With MACE-MPA-0 (machine-learned potential), we obtain for ScZrP2 (space group Fd-3m, No. 227) a unit cell volume of 1172 Å³ and a number of formula units Z of 16. With r²SCAN+rVV10, we obtain for Ac2SbN (space group P4/nmm) a volume of the conventional unit cell (8 atoms) of 239.0 Å³.